Simulation summary

Pd1 Pt3 S4 Se4 (No. 2)
functional: PBEsol
volume of the conventional unit cell (12 atoms): 253.3 Å³

Ge1 Ti1 V1 (No. 139)
functional: MACE-MPA-0 (machine-learned potential)
volume of the conventional unit cell (12 atoms): 181.6 Å³

Ba2CaSeO6 (Fm-3m)
functional: r2SCAN+D4
volume of the conventional unit cell: 547.8 Å³
number of atoms in the cell: 40

As3 Au1 (No. 123)
functional: PET-OMat-S (machine-learned potential)
volume of the conventional unit cell (Z = 1): 81.19 Å³

B1 Sc3 Sn1 (No. 221)
functional: r²SCAN
volume of the conventional unit cell (Z = 1): 100.3 Å³
volume per atom: 20.07 Å³

Fe2 Mn1 O12 Sb3 (No. 109)
functional: r2SCAN+U
volume of the conventional unit cell: 794.2 Å³
number of formula units Z: 4

Br4 K1 O1 Ta1 (No. 5)
functional: r²SCAN
volume of the conventional unit cell: 397.5 Å³
number of atoms in the cell: 14

Al2 Ca1 Zn2 (No. 139)
functional: MACE-MPA-0 (machine-learned potential)
volume of the conventional unit cell: 193.7 Å³
number of atoms in the cell: 10

Sr2Ta2O7 (C2/m)
functional: PET-OMAD-S (machine-learned potential)
volume of the conventional unit cell (22 atoms): 387.4 Å³

Ag1 S2 Sc1 (No. 122)
functional: r²SCAN
volume of the conventional unit cell: 387.1 Å³
number of atoms in the cell: 16
volume per atom: 24.20 Å³

Se1 Ta2 (No. 12)
functional: r²SCAN
volume of the conventional unit cell (24 atoms): 442.6 Å³

Na5 Pb4 Pd3 (No. 189)
functional: r²SCAN
volume of the conventional unit cell: 296.5 Å³
number of formula units Z: 1

CdMoSeO6 (P21212)
functional: r2SCAN+rVV10
volume of the conventional unit cell (Z = 2): 237.4 Å³

Cu2 In1 La2 Rh5 (No. 127)
functional: r²SCAN
volume of the conventional unit cell (Z = 2): 347.6 Å³

Pd1 Zn3 (No. 139)
functional: HSE03+SOC
volume of the conventional unit cell: 114.6 Å³
number of formula units Z: 2

TiRuFeAl (I-4m2)
functional: PET-OMat-S (machine-learned potential)
volume of the conventional unit cell: 106.6 Å³
number of formula units Z: 2